First-principles data

Calculations on 2H-WSe2 (space group P63/mmc) with r²SCAN+rVV10 yield a cell volume of 124.0 Å³ and a number of formula units Z of 2.
Calculations on Ba2ZnN2 (space group I4/mmm, #139) with TPSS yield a cell volume (10 atoms) of 225.1 Å³ and a volume per atom of 22.51 Å³.
With r²SCAN+U+rVV10, we obtain for rubidium manganese tribromide (RbMnBr3) (space group P63cm, #185) a conventional cell volume of 920.7 Å³, a number of atoms in the cell of 30 and a volume per atom of 30.69 Å³.
Calculations on Ga8As7Sb (space group R3) with PBEsol yield a volume of the conventional unit cell (hexagonal axes, 48 atoms) of 1039 Å³.
Calculations on Ca2Ti2Ni3Si3 (space group Pm, #6) with PBE yield a conventional cell volume (Z = 2) of 366.8 Å³ and a volume per atom of 18.34 Å³.
With LDA, we obtain for TaNbSb2 (space group Imm2, #44) a unit-cell volume of 163.1 Å³ and a number of atoms in the cell of 8.
Calculations on AuPbSb (space group F-43m) with HSE06 yield a unit-cell volume of 327.3 Å³ and a number of atoms in the cell of 12.
Calculations on MoO2F2·H2O (space group P21/m, #11) with r2SCAN yield a unit cell volume of 215.0 Å³ and a number of formula units Z of 2.
Calculations on NiZnBi (space group F-43m, #216) with r2SCAN yield a volume of the unit cell (Z = 4) of 223.0 Å³.
Calculations on Sr (space group Fm-3m) with rev-vdW-DF2 yield a unit-cell volume (4 atoms) of 217.6 Å³ and a volume per atom of 54.40 Å³.
With r²SCAN+rVV10, we obtain for RbBeP (space group P63/mmc, #194) a unit cell volume of 133.1 Å³ and a number of atoms in the cell of 6.
With PBEsol, we obtain for Mg2Y2Rh4SnSi3 (space group Cm, #8) a volume of the conventional unit cell of 413.0 Å³, a number of formula units Z of 2 and a volume per atom of 17.21 Å³.
Calculations on cadmium hafnate (CdHfO3) (space group Cmcm, #63) with r²SCAN+D3(BJ) yield a unit-cell volume of 242.7 Å³ and a number of formula units Z of 4.
Calculations on face-centered cubic gold with r2SCAN yield a cell volume (4 atoms) of 70.26 Å³.
With PBE+U, we obtain for trirutile cobalt(II) tantalate a volume of the unit cell (18 atoms) of 212.4 Å³.
With r2SCAN, we obtain for Cu2SeTe (space group I-42d) a unit cell volume of 358.6 Å³ and a number of formula units Z of 4.
Calculations on Ta2CrRuN2 (space group P4mm, #99) with r2SCAN yield a unit cell volume (Z = 1) of 68.75 Å³.
With r2SCAN, we obtain for TaRh3 (space group P63/mmc) a unit cell volume (8 atoms) of 115.4 Å³.
Calculations on InGaAlSb3 (space group P3m1, #156) with PW91 yield a volume of the conventional unit cell of 195.4 Å³ and a number of atoms in the cell of 6.
Calculations on TiMo (space group Pm-3m, #221) with PBEsol+SOC yield a cell volume of 30.60 Å³ and a number of formula units Z of 1.
With PBE, we obtain for orthorhombic antimony(III) selenide (space group Pnma, #62) a volume of the conventional unit cell (Z = 4) of 599.2 Å³.
With r2SCAN, we obtain for Co2Ga2S5 (space group C2, #5) a volume of the unit cell of 362.2 Å³, a number of formula units Z of 2 and a volume per atom of 20.12 Å³.
Calculations on WTiSiGe (space group Pmm2, #25) with PBEsol yield a unit cell volume (Z = 2) of 119.0 Å³.
With r2SCAN, we obtain for TaNCl (space group Pmmn, #59) a volume of the conventional unit cell of 110.3 Å³ and a number of atoms in the cell of 6.
Calculations on Mg2Zn2STe3 (space group Pmm2, #25) with r²SCAN+D4+SOC yield a unit cell volume of 224.2 Å³ and a number of formula units Z of 1.
With r²SCAN+U, we obtain for Fe3CrO6 (space group C2, #5) a unit cell volume of 430.8 Å³ and a number of atoms in the cell of 40.
With r²SCAN+U, we obtain for V5O4(BO3)2 (space group P21212, #18) a cell volume of 346.1 Å³ and a number of atoms in the cell of 34.
Calculations on Sc8GeTe12 (space group P-3m1) with r²SCAN+rVV10 yield a unit cell volume (21 atoms) of 606.7 Å³.
With r2SCAN, we obtain for Ca7Pb6La2Ge6Si3O34 (space group Pm, #6) a volume of the conventional unit cell (Z = 1) of 877.0 Å³ and a volume per atom of 15.12 Å³.
With PBEsol, we obtain for HfTa2Se4 (space group C2/m, #12) a unit cell volume (14 atoms) of 278.9 Å³.
With WC, we obtain for CdHgTe2 (space group Pmn21, #31) a volume of the unit cell of 293.8 Å³ and a number of formula units Z of 2.
Calculations on Ge5S3Te2 (space group I4/mmm, #139) with LDA yield a conventional cell volume of 429.3 Å³ and a number of formula units Z of 2.